1. Au₂CaS₄Sn (space group I222): r2SCAN+rVV10 electron effective mass along [010] 0.34 m0, electron effective mass along a 0.35 m0, electron effective mass along the c axis 1.1 m0